{"compound": "ordered IrSn₀.₅Ge₀.₅", "space_group": "Pmmn, no. 59", "method": "r2SCAN", "modulus of rigidity [GPa]": 64.8, "elastic modulus (E) [GPa]": 174, "Poisson coefficient": 0.34, "volumetric mass density [g/cm^3]": 13.6, "bulk modulus B [GPa]": 181, "universal elastic anisotropy index": 1.6}
{"compound": "Ti₃MoN₄", "space_group": "Pm3̄m, no. 221", "method": "r2SCAN", "modulus of rigidity [GPa]": 166, "elastic modulus (E) [GPa]": 422, "Poisson coefficient": 0.27, "volumetric mass density [g/cm^3]": 6.37, "bulk modulus B [GPa]": 312, "universal elastic anisotropy index": 0.22}
{"compound": "TiV₆Mo₂", "space_group": "C2/m, no. 12", "method": "r2SCAN", "modulus of rigidity [GPa]": 48.7, "elastic modulus (E) [GPa]": 132, "Poisson coefficient": 0.36, "volumetric mass density [g/cm^3]": 7.09, "bulk modulus B [GPa]": 158}
{"compound": "Rb₂ZnSi₂O₆", "space_group": "C222₁, no. 20", "method": "r2SCAN", "modulus of rigidity [GPa]": 34.5, "elastic modulus (E) [GPa]": 86.5, "Poisson coefficient": 0.25, "volumetric mass density [g/cm^3]": 3.89, "bulk modulus B [GPa]": 54.5, "universal elastic anisotropy index": 0.73}
{"compound": "Co(CH4N2S)2(SCN)2", "space_group": "P-1", "method": "r2SCAN+rVV10", "modulus of rigidity [GPa]": 12.0, "elastic modulus (E) [GPa]": 30.7, "Poisson coefficient": 0.28, "volumetric mass density [g/cm^3]": 2.01, "bulk modulus B [GPa]": 20.9, "universal elastic anisotropy index": 1.4}
{"compound": "rock-salt zirconium monophosphide", "method": "r2SCAN", "modulus of rigidity [GPa]": 83.8, "elastic modulus (E) [GPa]": 210, "Poisson coefficient": 0.25, "volumetric mass density [g/cm^3]": 5.48, "bulk modulus B [GPa]": 142, "universal elastic anisotropy index": 1.3, "experiment": "density = 5.43 g/cm³ (α, X-ray)"}
{"compound": "La₅Te₆", "space_group": "C2/m, no. 12", "method": "r2SCAN+rVV10", "modulus of rigidity [GPa]": 24.2, "elastic modulus (E) [GPa]": 61.6, "Poisson coefficient": 0.27, "volumetric mass density [g/cm^3]": 6.09, "bulk modulus B [GPa]": 45.0, "universal elastic anisotropy index": 2.6}
{"compound": "Sr₂Cu₃", "space_group": "Cmcm, no. 63", "method": "r2SCAN", "modulus of rigidity [GPa]": 18.4, "elastic modulus (E) [GPa]": 46.7, "Poisson coefficient": 0.27, "volumetric mass density [g/cm^3]": 4.92, "bulk modulus B [GPa]": 31.8, "universal elastic anisotropy index": 0.80}
{"compound": "Sc₃O₄", "space_group": "Pm3̄m, no. 221", "method": "PBEsol", "modulus of rigidity [GPa]": 121, "elastic modulus (E) [GPa]": 300}
{"compound": "TiTaCN", "space_group": "P63mc", "method": "r2SCAN", "modulus of rigidity [GPa]": 217, "elastic modulus (E) [GPa]": 528}
{"compound": "SrLu2Se4", "space_group": "Pnma", "method": "r2SCAN+rVV10", "modulus of rigidity [GPa]": 34, "elastic modulus (E) [GPa]": 85}
{"compound": "La₂Cu₃O₆", "space_group": "Cmmm, no. 65", "method": "r2SCAN+U+rVV10", "modulus of rigidity [GPa]": 60, "elastic modulus (E) [GPa]": 157}
{"compound": "Zr3Cu2Si4", "space_group": "C2/m", "method": "r2SCAN", "modulus of rigidity [GPa]": 85.0, "elastic modulus (E) [GPa]": 214, "Poisson coefficient": 0.26, "volumetric mass density [g/cm^3]": 6.01, "bulk modulus B [GPa]": 149, "universal elastic anisotropy index": 0.28}
{"compound": "La8As3P3N", "space_group": "R-3m", "method": "r2SCAN+rVV10", "modulus of rigidity [GPa]": 40.8, "elastic modulus (E) [GPa]": 103, "Poisson coefficient": 0.26, "volumetric mass density [g/cm^3]": 5.53, "bulk modulus B [GPa]": 72.2, "universal elastic anisotropy index": 0.97}
{"compound": "Y₃Co₂In", "space_group": "P4/mmm, no. 123", "method": "r2SCAN", "modulus of rigidity [GPa]": 44.6, "elastic modulus (E) [GPa]": 110, "Poisson coefficient": 0.24, "volumetric mass density [g/cm^3]": 6.28, "bulk modulus B [GPa]": 69.3, "universal elastic anisotropy index": 0.13}
{"compound": "YZn4", "space_group": "I4/mmm", "method": "r2SCAN", "modulus of rigidity [GPa]": 33.5, "elastic modulus (E) [GPa]": 88.9, "Poisson coefficient": 0.33, "volumetric mass density [g/cm^3]": 6.59, "bulk modulus B [GPa]": 85.6, "universal elastic anisotropy index": 0.60}